formula & space group & functional & result \\
\hline
Cu$_{3}$ScZn$_{2}$ & P6$_{3}$/mmc & r²SCAN & interband imaginary permittivity ε″ at 3 eV 9.6; interband imaginary permittivity ε″ at 5 eV 6.2 \\
La2MgGa7 & P-4m2 & r²SCAN & interband imaginary permittivity ε″ at 3 eV 19; interband imaginary permittivity ε″ at 5 eV 7.3 \\
MgCu2-type Al$_{2}$Eu & - & r²SCAN & interband imaginary permittivity ε″ at 3 eV 13; interband imaginary permittivity ε″ at 5 eV 6.4 \\
Pt$_{8}$Y & I4/mmm & r²SCAN & interband imaginary permittivity ε″ at 0.5 eV 114; interband imaginary permittivity ε″ at 0.75 eV 73; interband imaginary permittivity ε″ at 1 eV 45; interband imaginary permittivity ε″ at 1.25 eV 35; interband imaginary permittivity ε″ at 1.5 eV 28; interband imaginary permittivity ε″ at 2 eV 18 \\
CaCuGe3 & P2/m & r²SCAN & interband imaginary permittivity ε″ at 3 eV 18; interband imaginary permittivity ε″ at 5 eV 7.6 \\
Ca$_{2}$GePd$_{4}$Sn$_{3}$ & P$\bar{4}$m2 & r²SCAN & interband imaginary permittivity ε″ at 0.5 eV 60; interband imaginary permittivity ε″ at 0.75 eV 60; interband imaginary permittivity ε″ at 1 eV 39; interband imaginary permittivity ε″ at 1.25 eV 29; interband imaginary permittivity ε″ at 1.5 eV 15; interband imaginary permittivity ε″ at 2 eV 8.1 \\
Ag$_{4}$ScY & P4/mmm & r²SCAN & interband imaginary permittivity ε″ at 0.5 eV 15; interband imaginary permittivity ε″ at 0.75 eV 13; interband imaginary permittivity ε″ at 1 eV 16; interband imaginary permittivity ε″ at 1.25 eV 21; interband imaginary permittivity ε″ at 1.5 eV 17; interband imaginary permittivity ε″ at 2 eV 18 \\
Ca3Pt4Ga2 & C2/m & r²SCAN & interband imaginary permittivity ε″ at 0.5 eV 71; interband imaginary permittivity ε″ at 0.75 eV 50; interband imaginary permittivity ε″ at 1 eV 30; interband imaginary permittivity ε″ at 1.25 eV 19; interband imaginary permittivity ε″ at 1.5 eV 13; interband imaginary permittivity ε″ at 2 eV 9.0 \\